DFT results

Li2CrBr4 (space group C2/m) was studied in HSE06, where its V/N equals 24.1 Å^3/atom.
Within the Boltzmann equation for a metal (r2SCAN, scaled by Ziman's formula, with PBEsol's spin-orbit correction), SrIrIn$_{4}$ (space group Pmma, orthorhombic) is found to have a phonon-limited resistivity at 77 K from the Ziman formula (r2SCAN, including any spin-orbit correction) of 5.59 μΩ-cm.
aluminum antimonide (110) [F$\bar{4}$3m] with an aluminum (111) [Fm$\bar{3}$m] overlayer was studied in r2SCAN+rVV10 with HSE06 band edges (remark: this method failed a lab check: a barrier's change between two metals on one substrate), where its φ$_{Bn}$ equals 0.921 eV and its φ$_{Bp}$ equals 0.633 eV.
Ba$_{2}$AlSbTe$_{5}$ (space group Cmc2$_{1}$, orthorhombic) was studied in r2SCAN+rVV10, where its a-axis electron effective mass equals 0.16 m₀, its m$_{e}$* along c equals 1.1 m₀ and its m$_{e}$* along b equals 2.2 m₀.
CaCu$_{2}$Ga$_{2}$ (space group I4/mmm, tetragonal) was studied in r2SCAN, where its plasma frequency ω$_{p}$ equals 6.46 eV, its Fermi velocity v$_{F}$ (rms) equals 7.84 ×10⁵ m/s, its interconnect figure of merit ρλ equals 9.84 ×10⁻¹⁶ Ω m², its ħω_p,min equals 6.31 eV, its maximum plasma energy ħω_p equals 6.74 eV and its resistivity–mean free path product along the best axis equals 9.69 ×10⁻¹⁶ Ω m².
Within r2SCAN, TiPdBi (space group I4/mmm, tetragonal) is found to have an unsigned on-site spin magnetic moment (Ti, w/ SOC) of 0.83 μ_B and a net spin moment with SOC of 1.09 μB per formula unit.
LaB$_{2}$O$_{4}$F (space group Pbca, orthorhombic) was studied in r2SCAN shifted to the HSE06 gap, where its refractive index along the a axis at 589 nm equals 1.62, its n$_{b}$(589 nm) equals 1.69 and its index of refraction along c at a wavelength of 589 nm equals 1.70.
HfTiSnO$_{6}$ (space group P4$_{2}$nm, tetragonal) was studied in r2SCAN, where its magnitude of the Ti quadrupole coupling constant equals 12.6 MHz, its highest-frequency Ti NQR line equals 2.57 MHz, its EFG V$_{zz}$ (Sn) equals -4.46 ×10²¹ V/m² and its EFG asymmetry parameter η at the Sn site equals 0.26.
CoNi$_{3}$Cu$_{2}$Sn$_{2}$ (space group Fmmm, orthorhombic) (pressurized to 6 GPa) was studied in r2SCAN, where its frequency of the lowest Γ-point optical mode (negative values denote imaginary frequencies) equals 78.37 cm^-1.
Ag$_{2}$MnGaSe$_{4}$ (space group C2, monoclinic) was studied in PBEsol+DMFT, where its maximum dynamically screened moment of a d shell in the paramagnetic state equals 4.138 μ_B and its max. instantaneous d moment equals 4.235 μ_B.
Within r2SCAN+SOC, RbCdGeAs2 (space group P-1) is found to have a r²SCAN bandgap including SOC of 1.06 eV.
Ba2RhPd (space group R3m) (+2.25% uniaxial strain along [1-100]) was studied in HSE06, where its V/N equals 38.4 Å^3/atom.
scandium trialuminide (100) [Pm$\bar{3}$m]/chromium nitride (100) [Fm$\bar{3}$m] was studied in r2SCAN+rVV10, where its shortest interatomic distance across the interface equals 1.94 Å and its interface dipole Δ equals 0.95 eV.
Pd$_{15}$AgBi$_{4}$ (space group P4/mmm, tetragonal) was studied in r2SCAN, where its Pd 4d PDOS per atom integrated over occupied states equals 9.4, its E$_{F}$-referenced center of mass of the occupied Pd 4d partial DOS equals -2.73 eV, its Ag 4d PDOS per atom integrated over occupied states equals 9.8, its E$_{F}$-referenced center of mass of the occupied Ag 4d partial DOS equals -4.21 eV, its Bi 6s PDOS per atom integrated over occupied states equals 1.7 and its E$_{F}$-referenced center of mass of the occupied Bi 6s partial DOS equals -11.46 eV.
Within r2SCAN, KAc$_{2}$TaO$_{6}$ (space group C2/m, monoclinic) is found to have a m$_{e}$* of 1.90 m₀.
Within BLYP, body-centered tetragonal In (remark: from a calculation that gave no moduli) is found to have a C$_{11}$ of 31.9 GPa, a C$_{12}$ of 18.2 GPa, a C$_{13}$ of 21.9 GPa, a C$_{33}$ of 23.0 GPa, a C$_{44}$ of 0.5 GPa and a C$_{66}$ of 2.8 GPa. In the lab, In (I4/mmm) shows a C11 of 45.3 GPa (tetragonal, single crystal), a C12 of 40 GPa (single crystal), a C13 of 41.51 GPa (bct, single crystal, 300 K), a C33 of 45.15 GPa (tetragonal, single crystal, 300 K, adiabatic), a C44 of 6.55 GPa (single crystal, 293 K) and a C66 of 12 GPa (tetragonal, In type).
Within r2SCAN+rVV10, AgMgGaSe$_{3}$(51$\bar{2}$) surface (space group Cm, monoclinic) is found to have a surface energy per unit area of 0.52 J/m^2.
C$_{13}$SbN$_{2}$H$_{11}$Br$_{2}$ (space group Cm, monoclinic) was studied in r2SCAN+rVV10, where its convex hull distance ΔE$_{hull}$ equals 202 meV atom⁻¹, its cohesive energy (E$_{coh}$) equals 4.95 eV/atom, its calculated density equals 2.28 g/cm3 and its formation energy with SOC equals -0.078 eV/atom.
KMn(SO$_{4}$)$_{2}$ (space group C2/m, monoclinic) was studied in r2SCAN+U, where its E$_{form}$ equals -1.84 eV/atom.
Ti2SbP (space group R3m) was studied in r2SCAN, where its avg. Bader vol. (Ti) equals 10.8 Å³, its avg. Bader vol. (Sb) equals 28.6 Å³ and its avg. Bader vol. (P) equals 22.1 Å³.
ordered ZnSe$_{0.8}$S$_{0.2}$ (space group R3m, rhombohedral) was studied in G₀W₀@r2SCAN (with r2SCAN's spin-orbit coupling added), where its smallest direct bandgap in single-shot GW (G₀W₀) with spin–orbit effects equals 2.69 eV and its calculated energy difference between the lowest direct and fundamental quasiparticle gaps (G₀W₀ including spin–orbit coupling) equals 0.00 eV.
Within HSE06, CaAg$_{2}$GeSe$_{4}$ (space group Pmn2$_{1}$, orthorhombic) is found to have a calculated minimum direct band gap of 1.89 eV and a calculated band-gap energy (incl. SOC) of 1.86 eV.
Within r2SCAN0, CaIn$_{2}$GeCl$_{6}$ (space group R3, rhombohedral) is found to have a calculated min. direct gap of 5.302 eV.
Within r2SCAN+SOC, p-type transport in V$_{2}$Te$_{2}$O$_{9}$ (space group Fdd2, orthorhombic) is found to have a (S²σ/τ)_max at room temperature of 9.5 ×10¹⁰ W/(m K² s), a (S²σ/τ)_max at T = 600 K of 13 ×10¹⁰ W/(m K² s) and a (S²σ/τ)_max at T = 900 K of 14 ×10¹⁰ W/(m K² s).